First-principles data

Calculations on Ba2ZrSeS3 (Immm) with r2SCAN+rVV10 shifted to the HSE06 gap yield a refractive index at long wavelengths of 2.58, an electronic permittivity of 6.67, a refractive index at 589 nm of 2.90, a birefringence at long wavelengths of 0.082, a birefringence at 589 nm of 0.140 and an onset of direct absorption at 1 per μm of 1.46 eV.